Calculated properties

Task: estimate the r²SCAN result for tetragonal CoRuN2 (I-42d).
Answer: unit-cell volume (Z = 4) 169.0 Å³

Task: estimate the r2SCAN+rVV10 result for tetragonal KPb3BiO5 (P4/nmm).
Answer: unit-cell volume 390.4 Å³ and number of formula units Z 2

Task: estimate the r2SCAN+rVV10 result for orthorhombic SrMg2Pd (Cmcm).
Answer: unit-cell volume (Z = 4) 400.6 Å³ and volume per atom 25.04 Å³

Q: What does r²SCAN give for cubic LaPtAuIn (F-43m)?
A: The unit-cell volume (16 atoms) is 357.9 Å³.

Task: estimate the WC result for rhombohedral Ag6AsPO6 (R3).
Answer: unit-cell volume (hexagonal axes, 42 atoms) 572.0 Å³ and volume per atom 13.62 Å³

Q: What does rigid-ion Morse (force field) give for rhombohedral SrTiO3 (R-3)?
A: The unit-cell volume (hexagonal axes, 30 atoms) is 410.8 Å³.

Q: What does r²SCAN give for monoclinic Ni3Pd3InSn (Pm)?
A: The unit-cell volume is 115.5 Å³ and the number of formula units Z is 1.

Q: What does r²SCAN give for CuSO4 (P-42c)?
A: The unit-cell volume is 153.5 Å³ and the number of formula units Z is 2.

Task: estimate the PBEsol+D3(BJ) result for Na2H2Te (C2/c).
Answer: unit-cell volume (Z = 4) 363.6 Å³

Q: What does r²SCAN give for monoclinic Co3Ni2Pd (C2/m)?
A: The unit-cell volume is 274.8 Å³ and the number of atoms in the cell is 24.

Q: What does PBE+U give for rhombohedral EuPt5Bi (R-3)?
A: The unit-cell volume (hexagonal axes, 42 atoms) is 829.9 Å³.

Task: estimate the DFT-LDA result for cubic SiSn (Pm-3m).
Answer: unit-cell volume 40.54 Å³ and number of formula units Z 1

Task: estimate the DFT-LDA result for cubic MnPtSb (F-43m).
Answer: unit-cell volume (Z = 4) 225.2 Å³

Q: What does DFT-LDA give for hexagonal PbTe (P6_3/mmc)?
A: The unit-cell volume (4 atoms) is 130.5 Å³.

Q: What does HSE06+D3 give for C14 ScFe2 (P6_3/mmc)?
A: The unit-cell volume (12 atoms) is 178.6 Å³.

Task: estimate the PET-OMAD-S (machine-learned potential) result for tetragonal RbLiCdSe2 (I-4m2).
Answer: unit-cell volume 260.7 Å³ and number of atoms in the cell 10

Task: estimate the BLYP+D3(BJ) result for Si2H2Cl4 (P21/c).
Answer: unit-cell volume (Z = 2) 340.7 Å³

Q: What does GGA-PBE give for fcc Ir?
A: The unit-cell volume is 58.09 Å³, the number of atoms in the cell is 4 and the volume per atom is 14.52 Å³.

Q: What does r²SCAN give for tetragonal Zr2Cd (I4/mmm)?
A: The unit-cell volume is 133.5 Å³ and the number of formula units Z is 2.

Task: estimate the GGA-PBEsol result for tetragonal LiMnPO4 (I-4).
Answer: unit-cell volume (Z = 2) 173.7 Å³

Task: estimate the vdW-DF2 result for monoclinic Hf2GeSiO8 (Pm).
Answer: unit-cell volume 136.5 Å³ and number of formula units Z 1

Q: What does r²SCAN give for tetragonal RaCu2O2 (I4_1/amd)?
A: The unit-cell volume is 349.4 Å³ and the number of formula units Z is 4.

Q: What does PBE0 give for tetragonal Sr2CuO2Cl2 (I4/mmm)?
A: The unit-cell volume (14 atoms) is 250.3 Å³.

Q: What does AM05 give for tetragonal BaYAu2 (P4/mmm)?
A: The unit-cell volume (Z = 1) is 104.4 Å³.

Task: estimate the DFT-LDA result for ScIn3N4 (Pm-3m).
Answer: unit-cell volume 96.48 Å³ and number of formula units Z 1

Q: What does MACE-MPA-0 (machine-learned potential) give for monoclinic BaTeP2O8 (C2/m)?
A: The unit-cell volume is 376.6 Å³ and the number of atoms in the cell is 24.

Q: What does r2SCAN+U give for CoV3O6 (P1)?
A: The unit-cell volume (Z = 1) is 100.7 Å³ and the volume per atom is 10.07 Å³.

Q: What does r²SCAN give for monoclinic PbGdFeTiO6 (P2_1)?
A: The unit-cell volume (Z = 2) is 238.8 Å³.

Task: estimate the r²SCAN result for cubic GaAlF6 (Fm-3m).
Answer: unit-cell volume (32 atoms) 398.4 Å³

Q: What does r²SCAN give for tetragonal AlGaAs2O8 (I-4m2)?
A: The unit-cell volume is 241.8 Å³ and the number of atoms in the cell is 24.

Q: What does HSEsol give for orthorhombic TiMo2Co (Imm2)?
A: The unit-cell volume is 114.2 Å³, the number of atoms in the cell is 8 and the volume per atom is 14.27 Å³.

Q: What does GGA-PBEsol give for monoclinic MgAgCl3 (P2_1/m)?
A: The unit-cell volume (Z = 2) is 232.5 Å³.